Calculated properties

| compound | symmetry | method | remark | result |
|---|---|---|---|---|
| manganese thorium iodide MnThI6 | P-31m, trigonal | r²SCAN+U+rVV10 | - | ΔE_hull 42 meV per atom; ρ_calc 5.15 g/cc; SOC-corrected formation energy -1.138 eV/atom |
| lithium plutonium fluoride LiPuF6 | R-3, rhombohedral | r2SCAN | - | ΔE_hull 0.0 meV per atom; cohesive energy of the solid 4.64 eV/atom; ρ_calc 5.50 g/cc; SOC-corrected formation energy -3.427 eV/atom |
| C21H24O11 | P1, triclinic | r²SCAN+rVV10 | - | ΔE_hull 222 meV per atom; cohesive energy of the solid 4.87 eV/atom; ρ_calc 1.42 g/cc |
| rubidium thulium molybdenum oxide RbTmMo2O8 | C2/c, monoclinic | r2SCAN | 4f levels left out | ΔE_hull 0.0 meV per atom; ρ_calc 6.09 g/cc |
| AuScSnSeS2 | Cmcm, orthorhombic | r2SCAN | - | ΔE_hull 82 meV per atom; cohesive energy of the solid 4.22 eV/atom; ρ_calc 5.98 g/cc; SOC-corrected formation energy -1.017 eV/atom |
| lead manganese plutonium oxide Pb2MnPuO6 | C2/m, monoclinic | r²SCAN+U | - | ΔE_hull 95 meV per atom; ρ_calc 9.41 g/cc; SOC-corrected formation energy -2.090 eV/atom |
| NdC6N9 | Cmcm | r2SCAN | 4f levels left out | ΔE_hull 279 meV per atom; ρ_calc 2.43 g/cc |
| ordered W0.75Mo0.25S2 | P-6m2, hexagonal | r²SCAN+rVV10 | - | ΔE_hull 0.0 meV per atom; cohesive energy of the solid 5.59 eV/atom; ρ_calc 6.91 g/cc; SOC-corrected formation energy -0.916 eV/atom |
| double perovskite LiLa2MoO6 | - | r²SCAN+U | - | ΔE_hull 0.0 meV per atom; ρ_calc 6.27 g/cc |
| Na4ScNp3S8 | R-3m | r2SCAN | - | ΔE_hull 14 meV per atom; cohesive energy of the solid 4.75 eV/atom; ρ_calc 4.96 g/cc; SOC-corrected formation energy -1.899 eV/atom |
| calcium aluminum oxide Ca11Al14O32 | C2, monoclinic | r2SCAN | - | ΔE_hull 14 meV per atom; cohesive energy of the solid 6.18 eV/atom; ρ_calc 2.56 g/cc |
| cesium zinc chloride Cs6ZnCl8 | R-3, rhombohedral | r²SCAN+rVV10 | - | ΔE_hull 86 meV per atom; cohesive energy of the solid 3.24 eV/atom; ρ_calc 3.65 g/cc |